When Rb2S6Y2Zr (C2/m) is calculated with r2SCAN+rVV10, the volume of the conventional unit cell is 615.3 Å³, the number of atoms in the cell is 22 and the volume per atom is 27.97 Å³.

We ran r2SCAN on InNaO2 (I-42d) and found that its volume of the conventional unit cell (16 atoms) is 247.1 Å³ and its volume per atom is 15.44 Å³.

We ran PBEsol on In2Al2GaAs5 (C2) and found that its volume of the conventional unit cell is 496.0 Å³, its number of atoms in the cell is 20 and its volume per atom is 24.80 Å³.

We ran r2SCAN on Ba2Bi6O27SrTa6 (Immm) and found that its volume of the conventional unit cell is 1146 Å³, its number of atoms in the cell is 84 and its volume per atom is 13.64 Å³.

We ran r2SCAN+rVV10 on CrFeSe4 (C2/m) and found that its volume of the conventional unit cell is 480.7 Å³, its number of formula units Z is 4 and its volume per atom is 20.03 Å³.

We ran r2SCAN on YNi4Ga (Cmmm) and found that its volume of the conventional unit cell is 165.4 Å³ and its number of atoms in the cell is 12.

We ran PBEsol on AgO3P (Fd-3m) and found that its volume of the conventional unit cell (Z = 16) is 773.3 Å³ and its volume per atom is 9.666 Å³.

When BaKNbO6Ti (F-43m) is calculated with MACE-MPA-0 (machine-learned potential), the volume of the conventional unit cell is 528.5 Å³ and the number of atoms in the cell is 40.